DFT results

Task: estimate the PET-OMAD-S (machine-learned potential) result for Al3PSb2 (I-4m2).
Answer: cell volume per atom 26 A^3/atom

Task: estimate the r2SCAN+U result for CoMnPtO6 (P-31c).
Answer: Mn magnetic moment 2.70 μB, Pt magnetic moment -0.19 μB and O magnetic moment -0.13 μB

Task: estimate the PBEsol+DMFT result for Fe2GaSi (P4/mmm).
Answer: largest long-lived d-shell local moment in the paramagnetic state 0.238 μB, max. d-shell μ_inst 1.631 μB and quasiparticle mass enhancement factor m*/m_b 1.395

Task: estimate the r2SCAN result for Ta6Mo5Ni (Immm).
Answer: magnitude of the spin contribution to the nickel magnetic moment in the presence of SOC 0.23 μB